Computed values

| Formula | Symmetry | Case | Theory | Al–neighbour distance averaged over the 10 closest atoms [Å] |
|---|---|---|---|---|
| Co$_{2}$AlGaGe$_{2}$ | Pmc2$_{1}$ | m/n superlattice, m = 1, n = 1 | DFT-r2SCAN | 2.642 |